Computed values

CuGaAl in P4/nmm, #129 / SOGGA / ρλ along the c-axis: 9.789 10⁻¹⁶ Ω m²
SrPdSb in P63/mmc, #194 / DFT (r2SCAN) / ρλ along the c-axis: 56.43 10⁻¹⁶ Ω m²
AgPd in P4/mmm, #123, superlattice period 3 + 3 / DFT (r2SCAN) / ρλ along the c-axis: 14.89 10⁻¹⁶ Ω m²
Ru3CuAl2 in P3m1, #156, in the Ag3CuAl2 lattice / DFT (r2SCAN) / ρλ along the c-axis: 34.47 10⁻¹⁶ Ω m²